DFT results

orthorhombic B (Pnnm, no. 58)
functional: DFT (r2SCAN)
r.m.s. amplitude of vibration of boron parallel to the a axis at 298 K: 0.056 angstrom
root mean square displacement (RMSD) of B along the crystallographic b axis at 298 K: 0.056 angstrom
rms displacement of B along c at 298 K: 0.062 angstrom